Task: estimate the PBE result for trigonal LiBH4 in P3m1, no. 156.
Answer: volume of the unit cell 78.12 Å³ and number of atoms in the cell 6